barium indium phosphide BaIn2P2 (P21/m) | HSE06 | magnetic moment: 0.00 μB per formula unit
intermetallic BaIrIn4 (Pmma) | r2SCAN | total magnetic moment: 0.00 μB/formula unit
CoNiAg14 (Cmmm) | r2SCAN (remark: another spin order may be lower) | total magnetic moment per formula unit: 1.85 μB
intermetallic Ca2Co3Cu (R-3m) | r2SCAN (remark: another spin order may be lower) | magnetic moment: 3.68 μB/formula unit
Y2CoCu (P4/mmm) | LDA (VWN) (remark: not the ground state) | magnetic moment: 0.46 μB per formula unit
intermetallic Ru2MnSn (I4/mmm) | r2SCAN | total spin moment: 0.00 μB per formula unit
intermetallic Ti4Pd (I4/mmm) | r2SCAN | total spin moment per formula unit: 0.00 μB
intermetallic WCo3PtNi3 (P-4m2) | TPSS (remark: another spin order may be lower) | magnetic moment: 3.35 μB/formula unit